compound  space group  functional  bulk elastic modulus [GPa]
Zn3La  Pmmn  PBEsol  69